DFT results

At the r²SCAN level, YPt<sub>2</sub>Ge [Cmcm] shows a volume-normalized absorption cross section of a small nanosphere in water (400–700 nm) of 12 μm²/μm³ and a volume-normalized absorption cross section of a small nanosphere in water (700–1350 nm) of 5.5 μm²/μm³. At the HSE06 level, Zn<sub>2</sub>HgO<sub>3</sub> [R-3m] shows a heat of formation of -1.00 eV per atom. At the r²SCAN with HSE06 band edges level, a largely disordered Ba/amorphous Al<sub>2</sub>O<sub>3</sub> gate stack, with 7 interfacial O atoms per nm² (remark: a learned potential made the glass; doubtful) shows a p-type Schottky barrier height of 5.309 eV. At the r²SCAN+rVV10 with HSE06 band edges level, a MgAg (110) [Pm-3m]/BaSrTi<sub>2</sub>O<sub>6</sub> (100) [I4mm] [perovskite (110)] Schottky contact (remark: this method failed a lab check: a barrier's change between two metals on one substrate) shows an n-type Schottky barrier height of 0.0918 eV and a p-type Schottky barrier height of 3.21 eV. At the r²SCAN level, Sm2ReO5 [P4/n] shows a high-frequency relative permittivity of 5.03, a lattice contribution to the permittivity ε<sub>latt</sub> of 13.1, an optical refractive index of 2.24, an optical birefringence of 0.001, a reflectance in the transparent region below the gap of 0.147 and an electronic polarisability of 14.7 Å³ per formula unit. According to r²SCAN+rVV10 with HSE06 band edges, the C<sub>As</sub> defect in CuPt-ordered In<sub>2</sub>AsP [R3m] (in the growth that favours it most) has an E<sub>form</sub> at the VBM (q = 0) of 2.86 eV and an E<sub>form</sub> at the VBM (q = -1) of 2.88 eV. According to r²SCAN, CaMg<sub>11</sub>Ag [C2/m] has a V/N of 23.3 Å³ per atom. According to r²SCAN+U, Na<sub>4</sub>CrO<sub>4</sub> [P-1] has an effective mass of holes at 12° to the b-axis of 4.5 m₀, a hole mass 16° off the bc-plane normal of 8.9 m₀ and a m* of holes at 6° from the normal to (001) of 16 m₀. At the r²SCAN+U level, Sr2Mn(PO4)(P2O7) [P21/c] shows an average Sr Bader charge of 1.71 e, an average Mn Bader charge of 1.94 e, an average P Bader charge of 3.87 e and an average O Bader charge of -1.54 e. At the r²SCAN level, ScMgIn [P3m1] shows a reflectance at 450 nm of 54 %, a reflectance at 550 nm of 56 %, a reflectance at 633 nm of 55 % and a reflectance at 650 nm of 55 %. According to r²SCAN, V<sub>2</sub>RuN [R3m] has a heat of formation of -0.79 eV per atom. At the r²SCAN level, Y<sub>4</sub>Zr<sub>3</sub>O<sub>12</sub> [P1] (at 300 K) shows a κ<sub>ph</sub> ∥ a of 3.5 W/mK, a κ<sub>L</sub>,b of 2.9 W/mK and a lattice thermal conductivity along the c axis of 3.0 W/mK. According to r²SCAN, Sr<sub>5</sub>Zn<sub>6</sub> [Cmmm] (remark: metallic, and in good metals electrons carry most of the heat) has a B/G of 2.60, a compressional wave velocity of 3.17 km/s, a speed of sound (transverse waves) of 1.60 km/s, a Debye sound velocity v<sub>D</sub> of 1.79 km/s, a Debye characteristic temperature of 172 K and an amorphous limit of the lattice thermal conductivity of 0.37 W/mK. At the r²SCAN level, Pr<sub>3</sub>Cu<sub>2</sub>CmO<sub>8</sub> [P4mm] shows a heat of formation of -2.77 eV per atom. According to r²SCAN, the (101) surface of TiGeSb [P4/nmm] (ending in Sb over Ge) has an outward displacement of the outermost Sb atoms relative to the slab centre of -0.04 Å. According to r²SCAN shifted to the HSE06 gap, Li<sub>2</sub>SiSe<sub>3</sub> [Cmc2<sub>1</sub>] has a photon energy at which the direct absorption coefficient reaches 1 μm⁻¹ of 3.51 eV, a calculated absorption onset energy minus bandgap of 0.23 eV, a photon energy at which the direct absorption coefficient reaches 10 μm⁻¹ of 3.91 eV, a direct absorption coefficient at 589 nm of 0.00 per μm and an ideal solar conversion efficiency of a 0.5 micron thick PV cell without phonon-assisted absorption of 1.1 %. According to r²SCAN, Sc3TiC2S2 [P3m1] has a number of electrons in occupied 3d states per Sc atom of 1.8, a number of electrons in occupied 3d states per Ti atom of 2.7, an E<sub>F</sub>-referenced center of mass of the occupied Ti 3d partial DOS of -3.12 eV, a number of electrons in occupied 2p states per C atom of 3.5, an E<sub>F</sub>-referenced center of mass of the occupied C 2p partial DOS of -2.48 eV and a number of electrons in occupied 3p states per S atom of 4.8. According to r²SCAN, Si30BC28N [P3] has a bulk elastic modulus of 224 GPa. According to HSE06, AgHgF4 [I4/mcm] has a calculated smallest direct gap of 2.98 eV and a calculated band gap with SOC of 2.90 eV. At the r²SCAN+U level, PbCoPaO<sub>5</sub> [C2/c] shows a shortest Co–O distance of 1.86 Å, a shortest Pa–O distance of 2.15 Å and a shortest Pb–O distance of 2.47 Å. According to r²SCAN+rVV10 shifted to the HSE06 gap, CsPbTaO<sub>4</sub> [P2<sub>1</sub>/m] has a photon energy at which the direct absorption coefficient reaches 1 μm⁻¹ of 4.39 eV, a calculated absorption onset energy minus bandgap of 0.14 eV, a photon energy at which the direct absorption coefficient reaches 10 μm⁻¹ of 5.05 eV, a direct absorption coefficient at 589 nm of 0.00 per μm and an ideal solar conversion efficiency of a 0.5 micron thick PV cell without phonon-assisted absorption of 0.0 %. According to r²SCAN, ScZr<sub>2</sub>TaO [P4/mmm] has an interband ε<sub>2</sub> at 0.5 eV of 50, an interband ε<sub>2</sub> at 0.75 eV of 36, an interband ε<sub>2</sub> at 1 eV of 34, an interband ε<sub>2</sub> at 1.25 eV of 32, an interband ε<sub>2</sub> at 1.5 eV of 29 and an interband ε<sub>2</sub> at 2 eV of 24. According to HSE06, Fe<sub>2</sub>Ti<sub>2</sub>O<sub>7</sub> [Cm] has a net magnetization of 0.00 μB/atom. At the r²SCAN+rVV10 level, a (1 0 0)-oriented surface of C<sub>24</sub>H<sub>32</sub>CuN<sub>4</sub>O<sub>6</sub> [P-1] (top layer H (out of CH<sub>3</sub>), then H (out of CH<sub>2</sub>), CH (out of CH<sub>2</sub>), H, CO, CH<sub>2</sub> (out of CH<sub>3</sub>) and H, from the bulk band edges) shows a conduction band minimum below the vacuum level of 3.30 eV. At the HSE06 level, the Zn<sub>Pt</sub> defect in tetragonal diplatinum silicide (1 in 16) shows a substitutional energy of 1.86 eV. According to r²SCAN+rVV10, C<sub>5</sub>H<sub>6</sub>N<sub>2</sub>S [C2/c] has an average Bader volume of C of 10.2 Å3, an average Bader volume of H of 4.7 Å3, an average Bader volume of N of 15.3 Å3 and an average Bader volume of S of 29.7 Å3. According to r²SCAN+U, manganese(II) arsenate [P2<sub>1</sub>/c] has a modulus of rigidity of 33 GPa and a tensile modulus of 88 GPa. At the r²SCAN level, Pt<sub>2</sub>Zn<sub>3</sub>Sn<sub>2</sub> [P6<sub>3</sub>/mmc] shows a heat of formation of -0.47 eV per atom. At the r²SCAN level, La<sub>2</sub>ScSbO<sub>7</sub> [Imma] shows an elastic stiffness constant C<sub>11</sub> of 274 GPa, an elastic stiffness constant C<sub>12</sub> of 102 GPa, an elastic stiffness constant C<sub>13</sub> of 113 GPa, an elastic stiffness constant C<sub>22</sub> of 296 GPa, an elastic stiffness constant C<sub>23</sub> of 117 GPa and an elastic stiffness constant C<sub>33</sub> of 269 GPa. At the r²SCAN + SOC level, electrons in Ta4Ir5Sb5 [I-4] (remark: The undoped crystal's own electrons and holes change the coefficient by 10 μV/K or more up to 10¹⁸ per cm³ at 900 K, and the second set's often at heavier doping and lower temperature too. Those values hang on the gap, and on giving electrons and holes the same relaxation time. HSE06 gives these bands a gap of 1.53 eV) shows a peak relaxation-time-normalized power factor at 300 K of 8.4 ×10¹⁰ W/(m K² s), a peak relaxation-time-normalized power factor at 600 K of 19 ×10¹⁰ W/(m K² s) and a peak relaxation-time-normalized power factor at 900 K of 25 ×10¹⁰ W/(m K² s). According to r²SCAN, WMoC [P2<sub>1</sub>/c] has a reflectance at 450 nm of 55 %, a reflectance at 550 nm of 53 %, a reflectance at 633 nm of 55 % and a reflectance at 650 nm of 56 %. According to r²SCAN+rVV10, CaHf<sub>3</sub>TiSe<sub>8</sub> [R-3m] has a shortest Ti–Se distance of 2.62 Å, a shortest Hf–Se distance of 2.67 Å and a shortest Ca–Se distance of 2.87 Å.